Computed values

| Compound | Symmetry | Method | Result |
|---|---|---|---|
| BaNb₂O₆ | Pbam | hybrid DFT (HSE06) | magnetic moment per formula unit 0.00 μB |
| Ti₅Re₄Zn | R3̄m | DFT (r2SCAN) | total magnetic moment per formula unit 0.00 μB |